First-principles data

Task: estimate the r²SCAN+D3(BJ)-ATM result for CuAl₃As₂Te₂ [P4̄m2, No. 115].
Answer: cell volume 197.9 Å³ and number of atoms in the cell 8

Q: What does MACE-MPA-0 (machine-learned potential) give for CdHg2MgS4 [Cm]?
A: The cell volume is 414.5 Å³ and the number of atoms in the cell is 16.

Q: What does HSE06+D3 give for S [Cmcm]?
A: The cell volume is 206.3 Å³ and the number of atoms in the cell is 8.

Task: estimate the DFT-PBEsol result for Hf₂MoNi [P4/mmm, No. 123].
Answer: cell volume 66.49 Å³ and number of formula units Z 1

Task: estimate the BEEF-vdW result for YMn₂Ge₂ [I4/mmm, No. 139].
Answer: cell volume 168.9 Å³ and number of formula units Z 2

Task: estimate the PBE+U result for Ba₃MnNbO₇ [Aea2, No. 41].
Answer: cell volume 736.8 Å³ and number of formula units Z 4

Q: What does DFT (LDA) give for Pb2MgSe3 [P-3m1]?
A: The cell volume (Z = 1) is 149.4 Å³.

Task: estimate the DFT-PBE result for TiW₂Al [Fm3̄m, No. 225].
Answer: cell volume (Z = 4) 250.7 Å³ and volume per atom 15.67 Å³